Simulation summary

| Formula | Space group | Case | Theory | Remark | Result |
|---|---|---|---|---|---|
| Al₂Ca₂O₇Si | P2₁ | - | DFT-r2SCAN | signs depend on the cell's orientation | piezoelectric matrix element e34 (stress-charge form) 0.15 C m⁻²; piezoelectric matrix element e36 (stress-charge form) 0.40 C m⁻² |
| Ga2TeS2 | Cc | - | r2SCAN+rVV10 shifted to the HSE06 gap | - | principal refractive index at 589 nm (18° from a) 2.78; nb(589 nm) 2.81; refractive index at 589 nm at 47° to the c axis 2.86 |
| Ag₈Ba₃Mg₃ | Immm | - | DFT-r2SCAN | - | width of the hyperbolic region 0.00 eV; absorptive part ε2 of the interband dielectric function averaged from 800 to 2500 nm 41 |
| AlTe₃Y | Ama2 | - | r2SCAN+rVV10 | - | E_form -1.07 eV per atom |
| cubic Al₃Ti | - | dilute Rh impurity | DFT-r2SCAN | it replaces Al | dissolution energy at saturation -0.35 eV; relaxation volume ΔV_rel -3.8 Å³ per solute atom |
| AgCu₃F₁₂K₄ | I4/mmm | - | r2SCAN+U | - | principal EFG component Vzz at the K site 0.79 ×10²¹ V/m²; EFG asymmetry parameter η at the K site 0.26; K quadrupolar coupling constant CQ (absolute value) 1.15 MHz; maximum potassium nuclear quadrupole resonance (NQR) frequency 0.582 MHz; principal EFG component Vzz at the Ag site 13.4 ×10²¹ V/m²; EFG asymmetry parameter η at the Ag site 0.00 |
| powellite (CaMoO₄) | - | Ca-site Tb (Tb_{Ca}) | r2SCAN with HSE06 band edges | further charges may be stable; 4f levels left out | ε(+1/0) − Ev 3.77 eV; Ec − ε(+1/0) 1.11 eV |
| AuBa₂N | R3̄m | mobile electrons | HSE06+SOC | - | (PF/τ)_max (300 K) 7.8 ×10¹⁰ W/(m K² s); (PF/τ)_max (600 K) 22 ×10¹⁰ W/(m K² s); (PF/τ)_max (900 K) 42 ×10¹⁰ W/(m K² s) |
| As₃Y₄ | R3̄m | - | r2SCAN+rVV10 | - | atomic volume 26.5 Å^3/atom |
| CaK₂O₇V₂ | P1̄ | mobile electrons | HSE06+SOC | The electrons are so heavy that they may hop rather than move in bands, which the calculation assumes | (PF/τ)_max (300 K) 3.7 ×10¹⁰ W/(m K² s); (PF/τ)_max (600 K) 3.5 ×10¹⁰ W/(m K² s); (PF/τ)_max (900 K) 3.0 ×10¹⁰ W/(m K² s) |
| C₄Hf₃Nb (011̄2) surface | R3̄m | top layer half a plane of Hf, then 2 C | DFT-r2SCAN | - | electron work function 2.54 eV |
| La₂O₅Zn₂ (001) surface | Pnma | top layer 2 O, then O, from the bulk band edges | DFT-HSE06 | - | surface electron affinity 1.70 eV |
| Li₂MnS₄Sn | Pna2₁ | - | DFT-r2SCAN | - | ΔE to next VB (same spin) 0.00 eV |
| FPRhSr | P4/nmm | - | DFT-r2SCAN | - | Js 0.061 T; spin polarisation at the Fermi level 32 % |
| AsBaSe₃ | P2₁/c | H at an interstitial site (Hᵢ) | DD-RSH-CAM | - | ε(+1/-1) − Ev 1.73 eV; Ec − ε(+1/-1) 1.13 eV |
| Nb5Si3P | P63/mcm | - | DFT-r2SCAN | - | bulk modulus K 192 GPa |
| Ag₂InSe₄Sr | I4̄2m | - | r2SCAN+rVV10 | - | principal EFG component Vzz at the In site -1.18 ×10²¹ V/m²; EFG asymmetry parameter η at the In site 0.00; In quadrupolar coupling constant CQ (absolute value) 22.0 MHz; maximum indium nuclear quadrupole resonance (NQR) frequency 3.67 MHz; principal EFG component Vzz at the Se site -24.3 ×10²¹ V/m²; EFG asymmetry parameter η at the Se site 0.18 |
| CoGe₃Nd | I4mm | - | DFT-r2SCAN | - | mean atoms-in-molecules (AIM) basin volume for Nd 19.4 Å^3; mean atoms-in-molecules (AIM) basin volume for Co 14.2 Å^3; mean atoms-in-molecules (AIM) basin volume for Ge 19.0 Å^3 |
| B₆Ho₂Ni₃ | Cmmm | - | DFT-r2SCAN | - | small-sphere absorption in water over the 400–700 nm range 19 μm²/μm³; small-sphere absorption in water over the 700–1350 nm range 4.6 μm²/μm³ |
| P₂O₅(100) (Pnma)/Xe(110) (Fm3̄m) | - | - | r2SCAN+rVV10 with HSE06 band edges | - | valence band lineup (P₂O₅ measured from Xe) -2.83 eV; conduction band lineup (P₂O₅ measured from Xe) -2.19 eV |
| AsCa₈I₄P₃ | R3̄m | missing Ca atom (v_{Ca}), 6c site (0, 0, 0.27) | r2SCAN+rVV10 with HSE06 band edges | - | ε(-1/-2) − Ev 1.10 eV; Ec − ε(-1/-2) 1.17 eV |
| CuNb₂Zn | P4/mmm | - | DFT-r2SCAN | - | unscreened free-electron (Drude) plasma energy 5.66 eV; smallest principal Drude plasma energy ħω_p 4.37 eV; position of the lowest plasmon resonance 16.07 eV; absorptance averaged over the solar spectrum in the opaque limit 38 %; luminous transmittance of a 10 nm thick film 23 %; width of the hyperbolic region 0.00 eV |
| CeNa₃Pu₂S₆ | C2/m | - | DFT-r2SCAN | - | magnitude of the Ce spin magnetic moment with spin-orbit coupling 1.01 μ_B; magnitude of the Pu spin magnetic moment with spin-orbit coupling 4.55 μ_B; total spin magnetic moment with spin-orbit coupling 10.68 μB per formula unit |
| Heusler AlNbRu₂ | - | (001) in-plane biaxial strain of +1.5% | PET-OMat-S (machine-learned potential) | - | softest optical mode frequency at q = 0 (negative if unstable) 186.1 cm⁻¹ |